{"compound": "Ca4SnS5", "space_group": "I4/mmm", "method": "a calculation of effective masses (r²SCAN on HSE06's structure, without spin-orbit coupling)", "mean hole mass [mₑ]": 0.12, "density-of-states mass of the electrons [mₑ]": 0.73, "electron mass in the lightest direction [mₑ]": 0.11, "electrons' distance to the next band at their edge [eV]": 0.96, "density-of-states mass of the holes [mₑ]": 0.58, "hole mass in the lightest direction [mₑ]": 0.08}
{"compound": "CaMgGe₂N₄", "space_group": "I4̄", "method": "r²SCAN, averaged at 300 K", "mean hole mass [mₑ]": 1.48}
{"compound": "monoclinic NaSbS₂", "space_group": "C2/c", "method": "r²SCAN, averaged at 300 K", "mean hole mass [mₑ]": 0.449}
{"compound": "double perovskite Sr₂ZnTeO₆", "space_group": "I4/m", "method": "r²SCAN+rVV10, averaged at 300 K", "mean hole mass [mₑ]": 2.16}
{"compound": "CrOsAs₄", "space_group": "P2/m", "method": "r²SCAN, averaged at 300 K", "mean hole mass [mₑ]": 1.51}
{"compound": "MnPtI₆", "space_group": "R3̄", "method": "r²SCAN+U, averaged at 300 K", "mean hole mass [mₑ]": 1.43}
{"compound": "BeGeN2", "space_group": "I-42d", "method": "a calculation of effective masses (r²SCAN on HSE06's structure, without spin-orbit coupling)", "mean hole mass [mₑ]": 0.84, "density-of-states mass of the electrons [mₑ]": 0.64, "electron mass in the lightest direction [mₑ]": 0.32, "electron mass in the heaviest direction [mₑ]": 0.42, "electrons' distance to the next band at their edge [eV]": 0.00, "density-of-states mass of the holes [mₑ]": 2.22}
{"compound": "In₂GaSbSe₃", "space_group": "P3m1", "method": "r²SCAN+rVV10, averaged at 300 K", "mean hole mass [mₑ]": 0.37}
{"compound": "GeCl₂", "space_group": "P4₁2₁2", "method": "r²SCAN, averaged at 300 K", "mean hole mass [mₑ]": 0.58}
{"compound": "LiFeSe2", "space_group": "I-42d", "method": "r²SCAN, averaged at 300 K", "mean hole mass [mₑ]": 1.09}
{"compound": "In₂O₂(CO₃)", "space_group": "Cmcm", "method": "a calculation of effective masses (r²SCAN on HSE06's structure, without spin-orbit coupling)", "mean hole mass [mₑ]": 1.72, "density-of-states mass of the electrons [mₑ]": 0.33, "electron mass in the lightest direction [mₑ]": 0.30, "electron mass in the heaviest direction [mₑ]": 0.41, "electrons' distance to the next band at their edge [eV]": 1.27, "density-of-states mass of the holes [mₑ]": 1.80}
{"compound": "NaYO₂", "space_group": "P6₃/mmc", "method": "a calculation of effective masses (r²SCAN on HSE06's structure, without spin-orbit coupling)", "mean hole mass [mₑ]": 2.10, "density-of-states mass of the electrons [mₑ]": 0.46, "electron mass in the lightest direction [mₑ]": 0.46, "electron mass in the heaviest direction [mₑ]": 0.48, "electrons' distance to the next band at their edge [eV]": 1.69, "density-of-states mass of the holes [mₑ]": 7.96}